{"formula": "tetragonal Nb3MoMn2", "sg": "P4/mmm", "xc": "r2SCAN", "colour CIELAB (L*)": 81, "colour CIELAB (a*)": 0.00, "colour CIELAB (b*)": 2, "colour CIELAB (C*)": 2}
{"formula": "Ta2GaC(0001) (P6_3/mmc)/HfZrO4(001) (P-1) [baddeleyite (001)] junction", "xc": "r2SCAN+rVV10", "remark": "this method failed a lab check: work of separation", "work of separation [J/m²]": 2.68}
{"formula": "tetragonal La2Ag3AuAl4", "sg": "P-4m2", "xc": "r2SCAN", "absorption of a small sphere in water (400 to 700 nm) [μm²/μm³]": 25, "absorption of a small sphere in water (700 to 1350 nm) [μm²/μm³]": 6.8}
{"formula": "triclinic Fe2CoAs2P4", "sg": "P-1", "case": "(20-3)-oriented surface, ISPIN = 1", "xc": "r2SCAN", "surface energy [J/m²]": 1.4}
{"formula": "orthorhombic NaBa2Cu3O6", "sg": "Fmmm", "xc": "r2SCAN", "electron density of states mass [m_e]": 3.3, "effective density of conduction states at 300 K [per cm³]": 1.5e+20, "distance to the next conduction band of its spin [eV]": 0.11, "hole mass [m_e]": 33, "hole density of states mass [m_e]": 18, "effective density of valence states at 300 K [per cm³]": 2e+21}
{"formula": "tetragonal Ni4Pt4Cu5", "sg": "I4/m", "xc": "r2SCAN", "resistivity times mean free path along worst axis [×10⁻¹⁶ Ω m²]": 14.5, "spin polarisation of current [%]": 64}
{"formula": "orthorhombic Sr2GeO4", "sg": "Ama2", "xc": "r2SCAN", "lowest optical phonon at the zone centre (negative if imaginary) [cm⁻¹]": 71.71, "mean electronic relative permittivity": 3.171, "long-wavelength refractive index (mean over directions)": 1.781}
{"formula": "tetragonal C24H20N4", "sg": "I-42m", "xc": "r2SCAN+rVV10", "distance to the next valence band [eV]": 0.34}
{"formula": "tetragonal CsNa2AgO2", "sg": "I4/mmm", "xc": "LDA", "elastic constant C33 [GPa]": 95.78, "elastic constant C44 [GPa]": 5.24, "Poisson's ratio (Hill average)": 0.360}
{"formula": "trigonal AlSiAsS", "sg": "P3m1", "xc": "r2SCAN+rVV10", "isochoric specific heat at 298 K [J/(g K)]": 0.524}
{"formula": "tetragonal LaFe2P2", "sg": "I4/mmm", "case": "pressurized to 6 GPa", "xc": "PBEsol", "volume [Å³ per atom]": 15}
{"formula": "orthorhombic MgAu3Sn", "sg": "Pmmn", "xc": "r2SCAN", "width of hyperbolic range [eV]": 0.00, "mean interband ε2 from 800 to 2500 nm": 64}
{"formula": "Rb3MnH5", "sg": "I4/mcm", "xc": "r2SCAN", "Neel temperature [K]": 19, "mean field temperature [K]": 42, "Curie Weiss temperature [K]": -59, "magnon bandwidth [meV]": 4.3, "fastest magnon speed [km/s]": 2.5, "slowest magnon speed [km/s]": 0.25}
{"formula": "cubic BaVO3", "sg": "Pm-3m", "case": "uniaxial [111] strain of +1.5%", "xc": "PBEsol", "remark": "doubtful", "largest spin moment on one atom [μB]": 0.274}
{"formula": "rhombohedral Co3NiAlGe3", "sg": "R3", "xc": "r2SCAN", "elastic constant (C11) [GPa]": 320, "elastic constant (C12) [GPa]": 126, "elastic constant (C13) [GPa]": 115, "elastic constant (C33) [GPa]": 305, "elastic constant (C44) [GPa]": 87.9, "elastic constant (C14) [GPa]": 0.9}
{"formula": "trigonal LaAgMo2O8", "sg": "P-3m1", "xc": "r2SCAN", "energy above hull [meV/atom]": 100, "cohesive energy [eV/atom]": 5.65, "density [g/cm³]": 4.37}